When orthorhombic H3ISi [Pmn21] (at 1.5 GPa) is calculated with CHGNet 0.3.0+D3(BJ) (machine-learned potential), the lowest optical phonon frequency at Γ (imaginary shown as negative) is 43.86 1/cm.
When monoclinic MoTa8W2 [C2/m] is calculated with DFT-r2SCAN, the resistivity × MFP, worst axis is 9.11 ×10⁻¹⁶ Ω m².
We ran r²SCAN with HSE06 band edges on a native O interstitial in orthorhombic Ba2O3Sr [Immm] (in the growth that favours it most) (remark: further charges may be stable) and found that its defect formation energy at mid-gap is 0.75 eV.
We ran DFT (LDA) on rhombohedral BiKSTe [R3m] and found that its computed electronic band gap is 1.38 eV.